Simulation summary

| formula | space group | functional | in-plane (ab) electron effective mass [m₀] | electron mass parallel to the c-axis [m₀] |
|---|---|---|---|---|
| SrYF5 | P4/mmm, No. 123 | r2SCAN | 1.2 | 1.4 |